{"formula": "Cd3S2Se", "sg": "R3m", "xc": "hybrid DFT (HSE06)", "volume [Å³/atom]": 27}
{"formula": "O6 Tb1 V1 Zr1", "sg": "Pc, monoclinic", "xc": "DFT (r2SCAN)", "remark": "4f moments left out", "total magnetic moment per atom [Bohr magnetons per atom]": 0.0}
{"formula": "Ag6AsPS6", "sg": "R3", "xc": "DFT (r2SCAN)", "electron effective mass m* [m₀]": 0.47}
{"formula": "Al1 N2 V1 Zr2", "sg": "Imm2, orthorhombic", "xc": "DFT (r2SCAN)", "direction-averaged Drude plasma frequency [eV]": 3.171, "⟨ρλ⟩ (orientational average) [10⁻¹⁶ Ω m²]": 14.79}
{"formula": "O7 Pb2 Si2 Zn1", "sg": "P-421m, tetragonal", "xc": "DFT (r2SCAN)", "minimum Si–O interatomic distance [Å]": 1.60, "minimum Zn–O interatomic distance [Å]": 1.96, "minimum Pb–O interatomic distance [Å]": 2.29}
{"formula": "Al2 La2 Y1", "sg": "Immm, orthorhombic", "xc": "DFT (r2SCAN)", "Vzz at the La nucleus [×10²¹ V/m²]": 19.6, "electric field gradient asymmetry η at the lanthanum nucleus": 0.74, "abs(CQ) for La [MHz]": 97.7, "highest pure quadrupole resonance frequency of lanthanum [MHz]": 19.7, "Vzz at the Y nucleus [×10²¹ V/m²]": 11.5, "electric field gradient asymmetry η at the yttrium nucleus": 0.70}
{"formula": "Ag3 In1", "sg": "I4/mmm, tetragonal", "xc": "DFT (r2SCAN)", "electron-phonon resistivity at 300 K [μΩ cm]": 5}
{"formula": "C1 Cs2 I18 Zr7", "sg": "R-3, rhombohedral", "xc": "r2SCAN with spin–orbit coupling", "spin-splitting energy ΔE (VB) [meV]": 0.00, "valence-band spin-splitting constant [eV Å]": 0.00, "spin splitting of the conduction band [meV]": 0.00, "spin-splitting parameter α of the conduction band [eV Å]": 0.00}
{"formula": "Co6 Nb1 Ti5", "sg": "Cmmm, orthorhombic", "xc": "vdW-DF", "total magnetic moment per atom [Bohr magnetons per atom]": 0.5}
{"formula": "La2 Te4 U1", "sg": "I-42d, tetragonal", "xc": "r2SCAN+rVV10", "remark": "the magnetic order is undecided", "total magnetic moment per atom [Bohr magnetons per atom]": 0.5}
{"formula": "In8Ga16AsN23", "sg": "Pm", "case": "(010) surface", "xc": "DFT (r2SCAN)", "surface energy [J/m2]": 1.3}
{"formula": "La2 Mg1 Si3 Zn4", "sg": "C222, orthorhombic", "case": "Li_Zn (site 1 of 3), 1 in every 12 substituted", "xc": "DFT-PBEsol", "DOS near EF (about ±0.4 eV) [states/eV per atom]": 0.303}